CsGaSnTe4 [P4/n]
functional: r²SCAN+rVV10
unit cell volume: 568.4 Å³
number of formula units Z: 2

Ag2ZnGeSe2Te2 [C2]
functional: PBEsol
unit cell volume: 429.5 Å³
number of formula units Z: 2

SrNi2GaSi [P4/nmm]
functional: SevenNet-0 (machine-learned potential)
cell volume (10 atoms): 172.3 Å³

KLaTi2O6 [P4/mmm]
functional: optB88-vdW
conventional cell volume (10 atoms): 121.1 Å³
volume per atom: 12.11 Å³

Fr3CsPt2H4 [Amm2]
functional: r²SCAN-L
unit cell volume (20 atoms): 547.1 Å³
volume per atom: 27.36 Å³

Pr3Cu4Sn4 [Immm]
functional: r2SCAN
volume of the conventional unit cell: 488.6 Å³
number of formula units Z: 2

InGa3P3As [P3m1]
functional: r²SCAN+rVV10
conventional cell volume: 176.1 Å³
number of formula units Z: 1
volume per atom: 22.01 Å³

V3Ni6Ga [P21/m]
functional: r2SCAN
cell volume V: 228.6 Å³
number of atoms in the cell: 20
volume per atom: 11.43 Å³

rock-salt YN [Fm-3m]
functional: r2SCAN
cell volume (8 atoms): 117.4 Å³

cubic SrZrO3 [Pm-3m]
functional: PBEsol
unit-cell volume: 70.63 Å³
number of formula units Z: 1

Ni [Im-3m]
functional: EAM (force field)
volume of the conventional unit cell (2 atoms): 22.24 Å³

RuTeSe [P213]
functional: r²SCAN+rVV10
volume of the conventional unit cell (Z = 4): 237.4 Å³
volume per atom: 19.78 Å³

Cs2LiAgSe2 [Ibam]
functional: r²SCAN+rVV10
unit cell volume: 696.7 Å³
number of atoms in the cell: 24

Ca3Hg2 [P4/mbm]
functional: AM05
unit cell volume (Z = 2): 278.0 Å³

La3PdAl3Ge2 [P-62m]
functional: r2SCAN
unit cell volume: 205.7 Å³
number of formula units Z: 1

C6H8B2O4 [P-1]
functional: SevenNet-l3i5+D3(BJ) (machine-learned potential)
unit cell volume: 166.0 Å³
number of atoms in the cell: 20